DFT results

When Cd<sub>2</sub>AsO<sub>4</sub>F (C2/c) is calculated with r²SCAN, the gap slope with pressure is 38.2 meV/GPa, the theoretical gap slope with log volume is -3.56 eV, the theoretical least direct gap slope with log volume is -3.34 eV and the hydrostatic bulk modulus is 93.1 GPa. When In<sub>2</sub>FeS<sub>4</sub> (I-42m) is calculated with r2SCAN+rVV10, the mean phonon frequency (Fe) is 177 cm-1, the mean phonon frequency (In) is 124 cm-1 and the mean phonon frequency (S) is 248 cm-1. When Ba3MoO6 (C2/m) is calculated with r²SCAN, the mean electron effective mass is 0.88 electron masses. We ran rVV10 on C<sub>8</sub>H<sub>24</sub>Ga<sub>2</sub>N<sub>2</sub> (P2<sub>1</sub>/c) and found that its bulk modulus is 10 GPa.